First-principles data

compound  symmetry  functional  result
Pa1 Pt2 Y1  Amm2  DFT-r2SCAN  cell volume V (Z = 2) 176.6 Å³
Mg2 S1 Te1  P4/mmm  MACE-MPA-0 (machine-learned potential)  cell volume V 89.81 Å³; number of atoms in the cell 4
K1 P3 Si2  C2/c  r2SCAN+rVV10  cell volume V 2142 Å³; number of formula units Z 16; volume per atom 22.31 Å³
S1 Ti1  P$\bar{6}$m2  DFT (LDA)  cell volume V (Z = 1) 28.21 Å³; volume per atom 14.10 Å³
Cu1 Pd2 Zr1  I4/mmm  DFT-r2SCAN  cell volume V (Z = 2) 124.2 Å³
PbCd2SeS2  Cm  MS1  cell volume V 358.7 Å³; number of atoms in the cell 12; volume per atom 29.89 Å³
Au2 Ni1 Zn3  P4/mmm  SevenNet-0 (machine-learned potential)  cell volume V (Z = 1) 89.04 Å³
Fe1 Ga2 O7 P1  Cm  r2SCAN+U  cell volume V (Z = 2) 248.2 Å³; volume per atom 11.28 Å³